Simulation summary

Q: What does r2SCAN give for In8BiAg7Cs16Cl48 in Fm-3m, No. 225?
A: The cell volume V (320 atoms) is 9494 Å³.